{"compound": "SrAl2Si2", "space_group": "No. 164", "method": "PET-OMAD-S (machine-learned potential)", "remark": "without LO-TO splitting", "highest zone-center phonon [cm⁻¹]": 362}
{"compound": "RbAsS2", "space_group": "No. 15", "method": "HSE06", "calculated least direct gap [eV]": 2.76}
{"compound": "Ba2NI", "space_group": "No. 166", "method": "r2SCAN+rVV10", "formation energy [eV per atom]": -1.3}
{"compound": "Ag2BaSe2", "space_group": "P-3m1", "method": "r2SCAN+rVV10", "formation energy [eV per atom]": -1.0}